Calculated properties

Formula	Space group	Method	Principal EFG component Vzz at the Sr site [×10²¹ V/m²]	Asymmetry parameter η of the Sr EFG tensor	Absolute value of the nuclear quadrupole coupling constant of strontium [MHz]	Frequency of the uppermost Sr NQR line [MHz]
SrAl2Ge2O8	C2/c	DFT (r2SCAN)	-6.34	0.10	46.8	7.79